## CaO₂ (C2/c, monoclinic), substitutional fluorine impurity at the oxygen site
r²SCAN with HSE06 band edges results
E(-/0) - E_VBM: 1.94 eV
E_CBM - E(-/0): 3.23 eV

## Ca₄LaO(BO₃)₃ (Cm, monoclinic), missing oxygen atom, crystallographic site 2a located at 0.17, 0, 0.08
r²SCAN with HSE06 band edges results
E(2-/-) - E_VBM: 5.83 eV
E_CBM - E(2-/-): 0.22 eV